Simulation summary

Compound & Symmetry & System & Theory & Remark & Result \\
\hline
orthorhombic calcium bismuth tantalate & - & Bi-on-Ta antisite (Bi$_\text{Ta}$) & r2SCAN with HSE06 band edges & - & ZPL of the conduction-band-to-defect transition (initial charge state -1) 2.17 eV; Franck–Condon relaxation energy on electron trapping by the -1 charge state 0.87 eV; average vibrational quantum for electron capture by a centre of charge -1 76 meV; lower bound on the electron–phonon coupling strength (Huang–Rhys S) for electron capture at defect charge -1 11.5; classical electron capture barrier ΔE$_{b}$ (initial charge -1) 0.48 eV; vertical emission energy for radiative electron capture by the -1 state 1.29 eV \\
rhombohedral LaSbSrTe & R3m, No. 160 & C-for-Sb substitution (C$_\text{Sb}$) & r2SCAN+rVV10 with HSE06 band edges & further charges may be stable & ZPL of the conduction-band-to-defect transition (initial charge state 0) 0.76 eV; Franck–Condon relaxation energy on electron trapping by the 0 charge state 0.31 eV; average vibrational quantum for electron capture by a centre of charge 0 22 meV; lower bound on the electron–phonon coupling strength (Huang–Rhys S) for electron capture at defect charge 0 14.0; classical electron capture barrier ΔE$_{b}$ (initial charge 0) 0.17 eV; vertical emission energy for radiative electron capture by the 0 state 0.45 eV \\
β-silicon triboride & - & P-for-Si substitution (P$_\text{Si}$), lattice site 8i, frac. coords [0.23, 0.25, 0.56] & r2SCAN with HSE06 band edges & further charges may be stable & ZPL energy for hole capture by the 0 charge state 1.59 eV; lattice relaxation energy for hole capture by the 0 charge state 0.42 eV; average phonon energy for hole capture in charge state 0 47 meV; lower bound on the Huang–Rhys factor S for hole capture in charge state 0 8.9; classical energy barrier for hole capture by multiphonon emission at charge 0 0.83 eV; emission peak energy for radiative hole capture in charge state 0 1.18 eV \\
Cs2LiAl3F12 & R-3m & Li vacancy & r2SCAN with HSE06 band edges & further charges may be stable & ZPL of the conduction-band-to-defect transition (initial charge state 0) 6.49 eV; Franck–Condon relaxation energy on electron trapping by the 0 charge state 2.69 eV; average vibrational quantum for electron capture by a centre of charge 0 64 meV; classical electron capture barrier ΔE$_{b}$ (initial charge 0) 1.33 eV; vertical emission energy for radiative electron capture by the 0 state 3.79 eV; emission linewidth at 300 K for electron capture by the 0 charge state 1.06 eV \\
rhombohedral BCoO$_{3}$ & R$\bar{3}$c, No. 167 & Cl-for-O substitution (Cl$_\text{O}$) & r2SCAN with HSE06 band edges & - & ZPL energy for hole capture by the 0 charge state 2.21 eV; lattice relaxation energy for hole capture by the 0 charge state 0.15 eV; average phonon energy for hole capture in charge state 0 83 meV; lower bound on the Huang–Rhys factor S for hole capture in charge state 0 1.8; classical energy barrier for hole capture by multiphonon emission at charge 0 7.06 eV; emission peak energy for radiative hole capture in charge state 0 2.06 eV \\
monoclinic Sc$_{3}$Se$_{6}$Y & P2$_{1}$/m, No. 11 & Mn-for-Sc substitution (Mn$_\text{Sc}$), Wyckoff position 2e at (0.71, 0.25, 0.98) & r2SCAN with HSE06 band edges & - & ZPL of the conduction-band-to-defect transition (initial charge state 0) 0.63 eV; Franck–Condon relaxation energy on electron trapping by the 0 charge state 0.41 eV; average vibrational quantum for electron capture by a centre of charge 0 21 meV; lower bound on the electron–phonon coupling strength (Huang–Rhys S) for electron capture at defect charge 0 19.3; classical electron capture barrier ΔE$_{b}$ (initial charge 0) 0.03 eV \\
La4Al2O9 & P21/c & N on O's site, site 4e at 0.06 0.74 0.88 & r2SCAN with HSE06 band edges & - & ZPL of the conduction-band-to-defect transition (initial charge state 0) 3.47 eV; Franck–Condon relaxation energy on electron trapping by the 0 charge state 1.12 eV; average vibrational quantum for electron capture by a centre of charge 0 61 meV; lower bound on the electron–phonon coupling strength (Huang–Rhys S) for electron capture at defect charge 0 18.5; classical electron capture barrier ΔE$_{b}$ (initial charge 0) 1.23 eV; vertical emission energy for radiative electron capture by the 0 state 2.35 eV \\
Sr2ScGaO5 & Ima2 & Sc vacancy & r2SCAN with HSE06 band edges & - & ZPL of the conduction-band-to-defect transition (initial charge state -2) 2.76 eV; Franck–Condon relaxation energy on electron trapping by the -2 charge state 1.22 eV; average vibrational quantum for electron capture by a centre of charge -2 58 meV; lower bound on the electron–phonon coupling strength (Huang–Rhys S) for electron capture at defect charge -2 20.9; classical electron capture barrier ΔE$_{b}$ (initial charge -2) 0.49 eV; vertical emission energy for radiative electron capture by the -2 state 1.54 eV \\